Computed values

[r²SCAN] ScNi6Zn6 (space group Immm): density of states at the Fermi level = 0.47 per eV per atom
[r2SCAN with HSE06 band edges] scheelite ZrGeO4, germanium-on-zirconium antisite (Ge(Zr)), growth conditions most conducive to defect formation (remark: further charges may be stable): defect formation energy at the valence band maximum (q = +2) = 0.62 eV, defect formation energy at the valence band maximum (q = 0) = 2.49 eV, defect formation energy at the valence band maximum (q = -1) = 6.45 eV, defect formation energy at the valence band maximum (q = -2) = 9.94 eV
[HSE06+D3(BJ)] TeSe2 (space group Pa-3): theoretical Eg = 0.00 eV
[r²SCAN] Na2RuO3 (space group C2/c), (111) surface, terminated by O over O and Na3Ru: depth of empty surface states below the conduction band minimum = 0.23 eV, mean in-plane tensile surface stress = 1.0 N/m